## monoclinic Fe10SiGe [C2/m]
N12 results
remark: another spin order may be lower
total magnetic moment: 19.14 μB/formula unit

## trigonal strontium calcium phosphide SrCa8P [P-3m1]
r2SCAN results
total spin moment per formula unit: 1.2 μB

## hexagonal intermetallic MnCo7 [P-6m2]
SCAN+rVV10 results
total magnetic moment: 15.00 μB/formula unit

## monoclinic rubidium titanium vanadium fluoride Rb4TiVF10 [C2/m]
GAM results
remark: another spin order may be lower
magnetic moment: 3.00 μB per formula unit

## orthorhombic strontium platinum gallium germanide Sr2PtGaGe2 [Imm2]
r²SCAN+rVV10 results
net moment per formula unit: 0.00 μB

## rhombohedral intermetallic Rh3Co4 [R-3m]
GAM results
remark: another spin order may be lower
magnetic moment per formula unit: 9.75 μB

## monoclinic sodium cobalt tantalum oxide NaCoTaO4 [Pc]
r²SCAN+U results
remark: the magnetic order is undecided
total magnetic moment: 1.00 μB/formula unit

## monoclinic Ca6Si2O [P2_1/c]
r2SCAN results
total spin moment: 0.00 μB per formula unit

## trigonal indium gallium nitride InGa5N6 [P31m]
HSE06 results
magnetic moment: 0.00 μB/formula unit

## monoclinic Sr23InW7ReN32 [Cm]
r²SCANh results
net magnetic moment per formula unit: 0.00 μB

## cubic copper sulfide Cu3S2 [Im-3]
r2SCAN results
net magnetic moment: 0.00 μB/formula unit

## orthorhombic potassium gadolinium copper selenide KGd2CuSe4 [Cmcm]
r²SCAN+rVV10 results
net magnetic moment per formula unit: 0.00 μB

## SrZr2NbN5 [P63/mmc]
r2SCAN results
total magnetic moment: 0.00 μB/formula unit

## trigonal sodium tin nitride Na2SnN2 [P-3m1]
r²SCAN+rVV10 results
net magnetic moment per formula unit: 0.00 μB

## rhombohedral dysprosium gold aluminum silicide Dy2AuAl6Si4 [R-3m]
MS-B86bl results
remark: not the ground state
net moment: 9.08 μB per formula unit

## DySi3O [P-3m1]
r²SCAN+rVV10 results
remark: 4f moments left out
magnetic moment per formula unit: 0.00 μB

## KMnBr4 [P-1]
r²SCAN+U+rVV10 results
magnetic moment per formula unit: 0.00 μB

## rhombohedral intermetallic Rb3Ba [R-3m]
r2SCAN results
total spin moment: 0.00 μB per formula unit

## Fe2CoNi [P2/m]
RPBE results
magnetic moment: 7.30 μB/formula unit

## Nb3Hg2B4 [P-3m1]
r2SCAN results
total magnetic moment per formula unit: 0.00 μB

## tetragonal platinum thallium phosphide Pt6Tl2P [I4/mmm]
r2SCAN results
total spin moment: 0.00 μB per formula unit

## Ba4Hf3RuO12 [P4/mmm]
HSE06 results
remark: another spin order may be lower
total spin moment: 2.12 μB per formula unit

## monoclinic lithium nickel palladium boride Li3NiPd12B2 [Cm]
r2SCAN results
total magnetic moment: 1.51 μB/formula unit

## monoclinic Eu2Fe(BO3)2 [C2/m]
r²SCAN+U results
total spin moment per formula unit: 10.00 μB

## tetragonal intermetallic MnFePtNi9 [P4mm]
PBEsol results
remark: another spin order may be lower
total spin moment per formula unit: 11.85 μB

## cubic gadolinium vanadium oxide Gd2V2O7 [Fd-3m]
r²SCAN+U results
magnetic moment: 2.00 μB per formula unit

## chalcopyrite AgFeSe2 [I-42d]
r²SCAN-L results
remark: in its own antiferromagnetic order
net moment per formula unit: 0.00 μB

## tetragonal magnesium copper manganese oxide Mg14CuMnO16 [P4/mmm]
PBEsol results
remark: doubtful
net magnetic moment per formula unit: 4.00 μB

## orthorhombic manganese phosphide Mn3P4 [Immm]
r2SCAN results
remark: another spin order may be lower
net moment: 8.78 μB per formula unit

## triclinic GaSO3Cl2F [P1]
r²SCAN+rVV10 results
total spin moment: 0.00 μB per formula unit

## monoclinic MgGaAlSiN4 [Pc]
r²SCAN+rVV10 results
net moment: 0.00 μB/formula unit

## stranskiite (CuZn2As2O8)
r2SCAN results
remark: other calculations of this phase find no net moment
total magnetic moment: 1.00 μB/formula unit